First-principles data

We ran r²SCAN on intermetallic Ba2Ag2Zn3 (space group No. 12) and found that its energy above hull (E_hull) is 37 meV/atom, its energy of cohesion is 2.27 eV atom⁻¹, its electronic density of states at the Fermi level N(EF) is 0.61 per eV per atom, its bare electronic specific heat coefficient γ is 10.01 mJ/(mol K²) and its crystal density is 5.96 g/cc.
When intermetallic Fe4CoAl2 (space group No. 166) is calculated with r²SCAN, the energy above hull (E_hull) is 54 meV/atom, the energy of cohesion is 4.58 eV atom⁻¹, the electronic density of states at the Fermi level N(EF) is 0.53 per eV per atom, the bare electronic specific heat coefficient γ is 8.75 mJ/(mol K²) and the crystal density is 6.66 g/cc.
We ran r²SCAN on intermetallic PdPtZnIn (space group No. 216) and found that its energy above hull (E_hull) is 62 meV/atom, its energy of cohesion is 3.97 eV atom⁻¹, its electronic density of states at the Fermi level N(EF) is 0.35 per eV per atom, its bare electronic specific heat coefficient γ is 3.28 mJ/(mol K²), its crystal density is 12.6 g/cc and its spin-orbit-corrected formation energy per atom is -0.533 eV atom⁻¹.
We ran r²SCAN+U on the barium niobium vanadium oxide Ba4Nb3VO12 (space group No. 229) and found that its energy above hull (E_hull) is 15 meV/atom, its electronic density of states at the Fermi level N(EF) is 0.15 per eV per atom, its bare electronic specific heat coefficient γ is 7.2 mJ/(mol K²) and its crystal density is 6.50 g/cc.
When ordered Sr0.8Ca0.2Mg (space group No. 123) is calculated with r²SCAN, the energy above hull (E_hull) is 38 meV/atom, the energy of cohesion is 1.83 eV atom⁻¹, the electronic density of states at the Fermi level N(EF) is 0.85 per eV per atom, the bare electronic specific heat coefficient γ is 4.02 mJ/(mol K²) and the crystal density is 2.37 g/cc.
We ran r²SCAN on Ca3Pt4Si2 (space group C2/m) and found that its energy above hull (E_hull) is 69 meV/atom, its energy of cohesion is 5.27 eV atom⁻¹, its electronic density of states at the Fermi level N(EF) is 0.49 per eV per atom, its bare electronic specific heat coefficient γ is 10.44 mJ/(mol K²), its crystal density is 8.89 g/cc and its spin-orbit-corrected formation energy per atom is -0.985 eV atom⁻¹.
We ran r²SCAN on YO (yttrium(II) oxide) (space group No. 166) and found that its energy above hull (E_hull) is 88 meV/atom, its energy of cohesion is 6.62 eV atom⁻¹, its electronic density of states at the Fermi level N(EF) is 0.18 per eV per atom, its bare electronic specific heat coefficient γ is 0.84 mJ/(mol K²) and its crystal density is 4.82 g/cc.
When La2CoCu2 (space group C2/m) is calculated with r²SCAN, the energy above hull (E_hull) is 92 meV/atom, the energy of cohesion is 4.13 eV atom⁻¹, the electronic density of states at the Fermi level N(EF) is 0.61 per eV per atom, the bare electronic specific heat coefficient γ is 7.15 mJ/(mol K²) and the crystal density is 6.94 g/cc.